GGA-PBEsol predicts that Sn5Si2C [Cmm2] has a cell volume V (16 atoms) of 401.3 Å³ and a volume per atom of 25.08 Å³.

GGA-PBE gives CHf3N3Ti [No. 99] a unit-cell volume (8 atoms) of 91.73 Å³.

r2SCAN+rVV10 gives LaSb [No. 123] a cell volume of 59.96 Å³, a number of atoms in the cell of 2 and a volume per atom of 29.98 Å³.

r²SCAN predicts that CaMgF4 [I41/a] has a unit cell volume of 297.3 Å³ and a number of atoms in the cell of 24.

r²SCAN predicts that Co4NiRu [No. 187] has a cell volume (Z = 1) of 67.84 Å³.

r²SCAN gives N5Sc4Zr [No. 71] a cell volume of 229.8 Å³, a number of atoms in the cell of 20 and a volume per atom of 11.49 Å³.

MACE-MPA-0+D3(BJ) (machine-learned potential) gives cubic Cl2Sr a unit-cell volume (Z = 4) of 336.6 Å³ and a volume per atom of 28.05 Å³.

MACE-MPA-0 (machine-learned potential) gives O2Si [No. 9] a cell volume V of 380.0 Å³ and a number of formula units Z of 8.

GGA-PBEsol predicts that GeMgO3 [No. 12] has a volume of the conventional unit cell of 202.8 Å³ and a number of atoms in the cell of 20.

PET-OMAD-S (machine-learned potential) predicts that hcp Nb [No. 194] has a unit-cell volume of 36.10 Å³ and a number of atoms in the cell of 2.

MACE-MPA-0 (machine-learned potential) gives Zn3Hg3S4Te2 [P3m1] a unit cell volume (12 atoms) of 318.4 Å³ and a volume per atom of 26.53 Å³.

r2SCAN+U predicts that Ca4Hf3NiO12 [No. 2] has a unit cell volume of 240.6 Å³ and a number of formula units Z of 1.